Simulation summary

compound	symmetry	system	expt.	method	remark	result
monoclinic NbVO4 (niobium vanadium oxide)	C2/m, No. 12	-	-	r²SCAN+U	-	CV,m at 50 K 10.2 J/(mol K); CV,m at 100 K 39.6 J/(mol K); CV,m at 200 K 87.0 J/(mol K); CV,m at 298 K 111.6 J/(mol K); CV,m at 600 K 137.4 J/(mol K); CV,m at 1000 K 145.2 J/(mol K)
orthorhombic intermetallic Ba2Rh2In	Immm, No. 71	-	-	r²SCAN	-	energy above the ground-state hull 32 meV per atom; cohesive energy per atom 3.86 eV/atom; density of states at the Fermi level 0.57 per eV per atom; band value of the electronic specific heat coefficient 6.70 mJ/(mol K²); mass density 7.37 g/cc
monoclinic CdPb2TeO6	C2/c, No. 15	-	-	r²SCAN	-	S_vib at 50 K 38 J/(mol K); S_vib at 100 K 98 J/(mol K); S_vib at 200 K 197 J/(mol K); S_vib at 298 K 273 J/(mol K); S_vib at 600 K 429 J/(mol K); S_vib at 1000 K 552 J/(mol K)
Ni2Pt8Ga	C2/m	-	-	r²SCAN	-	energy above the ground-state hull 54 meV per atom; cohesive energy per atom 5.43 eV/atom; density of states at the Fermi level 0.80 per eV per atom; band value of the electronic specific heat coefficient 20.7 mJ/(mol K²); mass density 18.21 g/cc; ΔEf with SOC -0.176 eV/atom
orthorhombic intermetallic Ba6Ag2Zn	Immm, No. 71	-	-	r²SCAN	-	energy above the ground-state hull 29 meV per atom; cohesive energy per atom 2.30 eV/atom; density of states at the Fermi level 0.62 per eV per atom; band value of the electronic specific heat coefficient 13.23 mJ/(mol K²); mass density 4.66 g/cc
Pr7Co6Al7	P4/mbm	-	-	r²SCAN	-	energy above the ground-state hull 84 meV per atom; density of states at the Fermi level 0.45 per eV per atom; band value of the electronic specific heat coefficient 21.2 mJ/(mol K²); mass density 6.20 g/cc; total mag. moment w/o 4f contribution 0.00 μB per formula unit
trigonal SrSc2ZrO6 (strontium scandium zirconium oxide)	P-3m1, No. 164	-	-	PBEsol	-	lowest zone-center optical phonon frequency (negative if imaginary) 64.12 cm^-1; one-third of the trace of the high-frequency dielectric tensor 4.463; αV/3 (300 K) 7.911 ×10⁻⁶ K⁻¹; molar heat capacity at constant pressure and 300 K 199.4 J/(mol K); entropy at 298.15 K 207.9 J/(mol K); polarization-averaged long-wavelength refractive index 2.112
CuSi2P3	Imm2	-	-	r²SCAN	-	lowest zone-center optical phonon frequency (negative if imaginary) 103.9 cm^-1; αV/3 (300 K) 5.112 ×10⁻⁶ K⁻¹; macroscopic Grüneisen parameter at room temperature 0.858; molar heat capacity at constant pressure and 300 K 123.30 J/(mol K); entropy at 298.15 K 127.32 J/(mol K)
tetragonal intermetallic V2Rh3In	P4/mmm, No. 123	-	-	r²SCAN	-	energy above the ground-state hull 38 meV per atom; cohesive energy per atom 5.11 eV/atom; density of states at the Fermi level 0.60 per eV per atom; band value of the electronic specific heat coefficient 8.58 mJ/(mol K²); mass density 9.96 g/cc
orthorhombic intermetallic LaMg4Ru	Pmma, No. 51	-	-	r²SCAN	-	energy above the ground-state hull 2 meV per atom; cohesive energy per atom 3.00 eV/atom; density of states at the Fermi level 0.60 per eV per atom; band value of the electronic specific heat coefficient 8.52 mJ/(mol K²); mass density 3.98 g/cc
GaCr3VTe8	R3m	-	-	r²SCAN+rVV10	-	energy above the ground-state hull 20 meV per atom; cohesive energy per atom 3.46 eV/atom; density of states at the Fermi level 0.15 per eV per atom; band value of the electronic specific heat coefficient 4.4 mJ/(mol K²); mass density 6.20 g/cc; ΔEf with SOC -0.440 eV/atom
orthorhombic Co2P	-	-	heat capacity 64.8 J/(mol K) (298 K)	r²SCAN, harmonic, at constant volume	-	isochoric heat capacity at 298 K from r2SCAN harmonic lattice dynamics 64.5 J/(mol K)
Sc5Pt2Au2	Cmce	-	-	r²SCAN	-	energy above the ground-state hull 39 meV per atom; cohesive energy per atom 5.25 eV/atom; density of states at the Fermi level 0.79 per eV per atom; band value of the electronic specific heat coefficient 16.65 mJ/(mol K²); mass density 9.26 g/cc; ΔEf with SOC -1.000 eV/atom
Sc3In2YN6	P2/m	-	-	PBEsol	-	lowest zone-center optical phonon frequency (negative if imaginary) 116.9 cm^-1; αV/3 (300 K) 9.848 ×10⁻⁶ K⁻¹; macroscopic Grüneisen parameter at room temperature 2.050; molar heat capacity at constant pressure and 300 K 247.0 J/(mol K); entropy at 298.15 K 247.0 J/(mol K)
Cs3Cu2Br5	Pnma	-	-	r²SCAN+rVV10	-	CV,m at 50 K 165 J/(mol K); CV,m at 100 K 216 J/(mol K); CV,m at 200 K 239 J/(mol K); CV,m at 298 K 245 J/(mol K); CV,m at 600 K 248 J/(mol K); CV,m at 1000 K 249 J/(mol K)
amorphous indium tin silicon oxide (Sn/(In+Sn+Si) = 0.31, Si/(In+Sn+Si) = 0.22)	-	-	-	r²SCAN+rVV10	a learned potential made the glass	phonon entropy Sph (T = 300 K) 2.38 k_B per atom; zero-point energy per atom 73.3 meV per atom
SrCaAuAs	F-43m	-	-	r²SCAN+rVV10	-	S_vib at 50 K 34.4 J/(mol K); S_vib at 100 K 80.8 J/(mol K); S_vib at 200 K 142.4 J/(mol K); S_vib at 298 K 180.4 J/(mol K); S_vib at 600 K 249.2 J/(mol K); S_vib at 1000 K 300.0 J/(mol K)
orthorhombic RbInSe2O6	Pnma, No. 62	-	-	r²SCAN	-	S_vib at 50 K 32 J/(mol K); S_vib at 100 K 90 J/(mol K); S_vib at 200 K 184 J/(mol K); S_vib at 298 K 255 J/(mol K); S_vib at 600 K 406 J/(mol K); S_vib at 1000 K 527 J/(mol K)
monoclinic intermetallic Sr3AgAl3	C2/m, No. 12	-	-	r²SCAN	-	energy above the ground-state hull 75 meV per atom; cohesive energy per atom 2.93 eV/atom; density of states at the Fermi level 0.70 per eV per atom; band value of the electronic specific heat coefficient 11.55 mJ/(mol K²); mass density 3.61 g/cc
orthorhombic SrMg5Si2 (strontium magnesium silicide)	Immm, No. 71	-	-	r²SCAN	-	energy above the ground-state hull 37 meV per atom; cohesive energy per atom 2.68 eV/atom; density of states at the Fermi level 0.27 per eV per atom; band value of the electronic specific heat coefficient 5.04 mJ/(mol K²); mass density 2.39 g/cc
tetragonal BaHfRuAs2 (barium hafnium ruthenium arsenide)	I-4m2, No. 119	fixed BaTaRuAs2 cell	-	PBEsol+DMFT	-	Sommerfeld coefficient 7.430 mJ/(mol K²)
rhombohedral Y4N3 (yttrium nitride)	R-3m, No. 166	-	-	r²SCAN+rVV10	-	energy above the ground-state hull 20 meV per atom; cohesive energy per atom 6.26 eV/atom; density of states at the Fermi level 0.22 per eV per atom; band value of the electronic specific heat coefficient 3.64 mJ/(mol K²); mass density 5.48 g/cc
Co2AlSi2	P-3m1	-2% biaxial strain in the (0001) plane	-	PBEsol+DMFT	-	Sommerfeld coefficient 3.605 mJ/(mol K²)
tetragonal In11Se16 (indium selenide)	P-4m2, No. 115	-	-	r²SCAN+rVV10	-	energy above the ground-state hull 11 meV per atom; cohesive energy per atom 3.34 eV/atom; density of states at the Fermi level 0.14 per eV per atom; band value of the electronic specific heat coefficient 8.9 mJ/(mol K²); mass density 5.77 g/cc